{"compound": "tetragonal SnMgCu₂Te₄", "space_group": "I4̄2m, #121", "method": "r²SCAN+rVV10", "Debye mean of the sound speeds [km/s]": 2.08, "highest sound speed in any direction [km/s]": 3.95, "lowest sound speed in any direction [km/s]": 1.43, "acoustic impedance of a polycrystal [MRayl]": 20.4, "least lattice thermal conductivity at 300 K by Cahill's model [W/(m K)]": 0.42}
{"compound": "delafossite CuLaO₂", "method": "r²SCAN+U", "Debye mean of the sound speeds [km/s]": 2.45, "highest sound speed in any direction [km/s]": 6.12, "lowest sound speed in any direction [km/s]": 1.43, "acoustic impedance of a polycrystal [MRayl]": 27.7, "least lattice thermal conductivity at 300 K by Cahill's model [W/(m K)]": 0.71}